1. orthorhombic GaIn3As2Sb2 in Fmm2, orthorhombic: PBEsol conventional cell volume 954.1 Å³, number of formula units Z 4, volume per atom 29.82 Å³
2. tetragonal CuCoZr4 in P4/mmm, tetragonal: r2SCAN volume of the conventional unit cell 114.1 Å³, number of atoms in the cell 6